Calculated properties

orthorhombic PtSi (space group Pnma) by r2SCAN (remark: has imaginary modes; without LO-TO splitting) -> top zone-centre optical mode 411 cm-1
Sr4Fe4O11 (space group Cmmm) by r²SCAN+U -> mean atoms-in-molecules (AIM) charge on Sr 1.62 e, mean atoms-in-molecules (AIM) charge on Fe 1.88 e, mean atoms-in-molecules (AIM) charge on O -1.27 e
HfZrNb4 (space group F-43m) by r2SCAN -> closest Nb–Nb contact distance 2.77 Å, closest Hf–Nb contact distance 3.24 Å, closest Zr–Nb contact distance 3.24 Å
(110)-oriented Sc₃AlO₆ surface (space group Cmc2₁) by r2SCAN -> surface ionization potential (IP) 6.3 eV
NaLaCdCl₆ (space group P3̄1c) by r²SCAN+rVV10 -> hole eff. mass (ab plane) 19 m0, effective mass of holes in the c direction 2.7 m0
UCuPN (space group P4/nmm) by r2SCAN -> magnitude of ms(U) with SOC 0.91 Bohr magnetons, net spin moment μS from a spin-orbit calculation 0.93 μB per formula unit
La₃AsTe₆ (space group Cmc2₁) by r²SCAN+rVV10 -> closest As–Te contact distance 2.66 Å, closest La–Te contact distance 3.17 Å
Cr₂Ni₆Pd (space group C2/m) by r2SCAN -> logarithmic volume derivative of the magnetic moment 2.19, bulk modulus B 188 GPa
ordered Ba₀.₇₅Ca₀.₂₅Se (space group P4/mmm), ε_[110] = -4.5%, uniaxial by PBEsol -> V/N 32 Å³/atom
Hf₂NbTe₂ (space group I4/mmm) by r²SCAN+rVV10 -> absorptive part ε2 of the interband dielectric function averaged from 800 to 2500 nm 14
CeRh6Ge4 (space group P-6m2) by r2SCAN -> DOS at the Fermi level 0.57 per eV per atom
half-Heusler ZrRuTe by AM05 -> electron effective mass 0.35 m0
CuAg₃Si₂Se₆ (space group P1) by PET-MAD-S 1.6 (machine-learned potential) -> lowest zone-center optical phonon frequency (negative if imaginary) 20.66 cm-1
ordered In₀.₄Ga₀.₆P (space group Imm2), +0.8% equibiaxial strain in (100) by r2SCAN -> computed energy band gap 1.4 eV [experiment: In0.4Ga0.6P (alloy, F-43m): band gap = 1.85 eV (approximate, 30-35 nm film made by In ion implantation into GaP(111) and annealing)]
Co3Ge (space group Fm-3m) by r2SCAN -> formation energy 0.0 eV atom⁻¹
C₄H₈MnN₂O₆ (space group C2/c) by r²SCAN+U+rVV10 -> constant-volume specific heat (Cv, 298 K) 1.04 J g⁻¹ K⁻¹
KNa₂Zn₂F₇ (space group I4/mmm) by r2SCAN -> VB1–VB2 splitting 0.00 eV
Au3Sb (space group Cmcm), 121Sb Mössbauer spectrum by r2SCAN -> Sb isomer shift δ (vs. InSb) -4.08 mm/s, quadrupolar coupling constant at the Sb nucleus -3.58 mm/s, principal EFG component Vzz at the Sb site 8.16 ×10²¹ V/m², electric field gradient asymmetry η at the antimony nucleus 0.07
Sc₂CF₂ (space group P3̄m1), magnesium-for-scandium substitution (Mg_Sc), in the growth regime where the defect forms most readily by r²SCAN+rVV10 with HSE06 band edges (remark: further charges may be stable) -> midgap formation energy 1.70 eV
Ti₃PdIn₂ (space group P4/mmm) by r2SCAN -> Ti 3d contribution to N(EF) in states per eV per Ti atom 0.75, Pd 4d contribution to N(EF) in states per eV per Pd atom 0.25, In 5s contribution to N(EF) in states per eV per In atom 0.012, In 5p contribution to N(EF) in states per eV per In atom 0.093
ordered SnSe₀.₅S₁.₅ (space group C2) by r²SCAN+rVV10 (remark: doubtful: it relaxed to a cell whose proportions differ from the given one's by over 8%) -> formation energy -0.5 eV atom⁻¹
Mn₅C₂ (space group C2/c) by r2SCAN -> elastic stiffness C44 129 GPa, elastic stiffness C55 113 GPa, elastic stiffness C66 28.2 GPa, elastic stiffness C15 -11.8 GPa, elastic stiffness C25 1.1 GPa, elastic stiffness C35 1.0 GPa
CsCdPuSe₃ (space group Cmcm) by r²SCAN+rVV10 -> magnitude of ms(Pu) with SOC 4.69 Bohr magnetons, net spin moment μS from a spin-orbit calculation 4.86 μB per formula unit
Ca₂Pt₃Ge (space group R3̄m) by r2SCAN (remark: metallic, and in good metals electrons carry most of the heat) -> ratio of bulk modulus to shear modulus 2.57, vl 4.21 km/s, shear wave velocity 2.13 km/s, mean sound velocity vm 2.39 km/s, Debye temperature θD 269 K, theoretical minimum κL 0.67 W/mK
Ti3Zn2Al4 (space group C2/m) by r2SCAN -> principal EFG component Vzz at the Zn site 2.29 ×10²¹ V/m², electric field gradient asymmetry η at the zinc nucleus 0.03, absolute value of eQV_zz/h at the zinc nucleus 6.76 MHz, highest nuclear quadrupole resonance frequency of zinc 2.03 MHz
Zn₃V₉O₁₆ (space group C2) by r²SCAN+U -> ratio of bulk modulus to shear modulus 2.79, vl 7.45 km/s, shear wave velocity 3.67 km/s, mean sound velocity vm 4.12 km/s, Debye temperature θD 557 K, theoretical minimum κL 1.7 W/mK
M'-ErTaO₄ by r2SCAN (remark: 4f levels left out) -> E above hull 0.0 meV per atom, mass density 9.53 g/cm3, formation energy with SOC -3.579 eV atom⁻¹
SrNb₂O₆ (space group P6₃/mcm) by r²SCAN shifted to the HSE06 gap -> static refractive index n(0) 2.03, high-frequency dielectric constant 4.10, 589 nm refractive index 2.08, long-wavelength birefringence 0.131, birefringence at 589 nm 0.145, reciprocal dispersive power 29
La₂AgGaS₅ (space group Cmc2₁), n-type carriers by r²SCAN with spin–orbit coupling -> Seebeck coefficient α for a doping density of 1e+18/cm³ at 300 K -532 uV/K, Seebeck coefficient α for a doping density of 1e+19/cm³ at 300 K -336 uV/K, Seebeck coefficient α for a doping density of 1e+20/cm³ at 300 K -150 uV/K, Seebeck coefficient α for a doping density of 1e+21/cm³ at 300 K -25 uV/K
YSi2 (space group P6/mmm) by HSE06 -> average DOS within approximately ±0.4 eV of the Fermi level 0.461 states/eV per atom
Cu3Au-type PdCu₃ by r2SCAN -> mean atoms-in-molecules (AIM) charge on Pd -0.40 e, mean atoms-in-molecules (AIM) charge on Cu 0.13 e
ordered Ga₀.₅Al₁.₅O₃ (space group R3̄) by r2SCAN -> average linear thermal expansion coefficient at 200 K 4.0 10⁻⁶/K, average linear thermal expansion coefficient at 300 K 5.9 10⁻⁶/K, average linear thermal expansion coefficient at 400 K 7.0 10⁻⁶/K, average linear thermal expansion coefficient at 500 K 7.6 10⁻⁶/K, average linear thermal expansion coefficient at 700 K 8.2 10⁻⁶/K, average linear thermal expansion coefficient at 1000 K 8.6 10⁻⁶/K